Simulation summary

La2Cu2O5 (space group Cc)
functional: r2SCAN
Curie–Weiss temperature: -58 K

TiAlGe (space group Cmcm)
functional: isotropic Eliashberg theory in r2SCAN
r2SCAN-based critical temperature within the isotropic Migdal–Eliashberg formalism: 0.0 K

SrMnGe (space group P4/nmm)
functional: r2SCAN+rVV10
1D u_rms(Sr) at 298 K: 0.095 Å
1D u_rms(Mn) at 298 K: 0.093 Å
1D u_rms(Ge) at 298 K: 0.089 Å

Mg2MnO3 (space group Immm)
functional: HSE06
computed bandgap energy: 3.8 eV

Cr5B3 (space group I4/mcm), -0.75% biaxial strain in the (001) plane
functional: HISS
computed bandgap energy: 0.0 eV
measured: unstrained Cr5B3 (I4/mcm): band gap = 0 eV (metallic, no gap)

In0.8125Ga0.1875As0.3125P0.6875/In0.6875Ga0.3125As0.1875P0.8125 heterojunction grown on InP(001)
functional: HSE06 + SOC
conduction-band edge of In0.6875Ga0.3125As0.1875P0.8125 above that of In0.8125Ga0.1875As0.3125P0.6875: 0.0996 eV
valence-band edge of In0.8125Ga0.1875As0.3125P0.6875 above that of In0.6875Ga0.3125As0.1875P0.8125: -0.0134 eV
computed bandgap of In0.8125Ga0.1875As0.3125P0.6875: 1.10 eV
computed bandgap of In0.6875Ga0.3125As0.1875P0.8125: 1.18 eV

La2AgAuSi2 (space group P-6m2)
functional: r2SCAN
mean Bader atomic volume of lanthanum: 22.3 Å³
mean Bader atomic volume of silver: 23.1 Å³
mean Bader atomic volume of gold: 26.6 Å³
mean Bader atomic volume of silicon: 23.5 Å³

HfAuZn (space group P63/mmc)
functional: r2SCAN
average partial charge on hafnium by Bader partitioning: 1.46 e
average partial charge on gold by Bader partitioning: -1.47 e
average partial charge on zinc by Bader partitioning: 0.02 e